First-principles data

Calculations on C on Bi's site in BaMg5Bi4 (space group P-3m1) (site 2d at 1/3 2/3 0.4, in the growth that favours it most) with r2SCAN+rVV10 with HSE06 band edges yield a formation energy with the Fermi level at midgap of 2.04 eV.
Calculations on a Si vacancy (V$_\text{Si}$) in La$_3$CuSiSe$_7$ (space group P6$_3$, #173) (at the chemical potential limit most favorable to the defect) with r2SCAN+rVV10 with HSE06 band edges (remark: further charges may be stable) yield a formation energy with the Fermi level at midgap of 2.19 eV.